formula, symmetry, method, remark, result
Pb₄AsP₃, No. 148, r2SCAN+rVV10, -, unit cell volume (hexagonal axes) 1531 Å³; number of formula units Z 6
U₂Cu₄Bi₅, No. 139, PET-OMat-S (machine-learned potential), not the ground state, unit cell volume (Z = 2) 517.4 Å³
BaCaSi2O6, P4/mmm, r2SCAN, -, unit cell volume 100.1 Å³; number of formula units Z 1; volume per atom 10.01 Å³
Sb₂Se₃, No. 164, HSE06+D3, -, unit cell volume 138.4 Å³; number of formula units Z 1
CdCoO2, R-3m, MACE-MPA-0 (machine-learned potential), -, "unit cell volume (hexagonal axes, 12 atoms) 141.7 Å³"
Ra₂Mg₂SbPH₂, No. 6, HSE06, -, unit cell volume 199.0 Å³; number of formula units Z 1; volume per atom 24.87 Å³
GaAl₂N₂P, No. 8, MS0, -, unit cell volume (12 atoms) 161.1 Å³; volume per atom 13.43 Å³
InNH₂, No. 156, LDA, -, unit cell volume (4 atoms) 48.36 Å³
BaCdSiSe₄, No. 40, r2SCAN+rVV10, -, unit cell volume 815.9 Å³; number of formula units Z 4
Zn4P6N12O, I-43m, PET-OMat-S (machine-learned potential), -, unit cell volume 531.0 Å³; number of atoms in the cell 46
CoAl₂, No. 139, PBEsol, -, unit cell volume 75.35 Å³; number of atoms in the cell 6; volume per atom 12.56 Å³
MgZn₂S₃, No. 71, LDA, -, unit cell volume (12 atoms) 192.8 Å³; volume per atom 16.06 Å³
BaMo2O5F4, P21, HSE06+D3, -, unit cell volume 353.0 Å³; number of atoms in the cell 24
LiZnN, F-43m, revPBE+D3, -, unit cell volume 112.0 Å³; number of formula units Z 4
cubic spinel CdIn₂O₄, -, PET-MAD-S 1.6 (machine-learned potential), -, unit cell volume (56 atoms) 776.9 Å³
NbRuCo₂, No. 123, PBEsol, -, unit cell volume (4 atoms) 49.88 Å³
CsCd₄P₂As, No. 123, r2SCAN+D3(BJ), -, unit cell volume 210.3 Å³; number of formula units Z 1
Ca₂MnTeO₆, No. 14, r2SCAN+U, -, unit cell volume (20 atoms) 243.6 Å³; volume per atom 12.18 Å³
Te, No. 221, PET-OMAD-S (machine-learned potential), -, unit cell volume 31.12 Å³; number of atoms in the cell 1
ZrRu₂N₃, No. 164, PET-OMat-S (machine-learned potential), -, unit cell volume (Z = 1) 62.44 Å³; volume per atom 10.41 Å³
SnCdO₂, No. 129, LDA, -, unit cell volume 121.6 Å³; number of formula units Z 2
Sr2CaS3, P-3m1, r2SCAN, -, unit cell volume 156.8 Å³; number of formula units Z 1; volume per atom 26.14 Å³
Cs6Te, Fd-3m, r2SCAN, -, unit cell volume 7503 Å³; number of atoms in the cell 56
Ag3CuS2, I41/amd, r2SCAN0, -, unit cell volume 897.6 Å³; number of atoms in the cell 48; volume per atom 18.70 Å³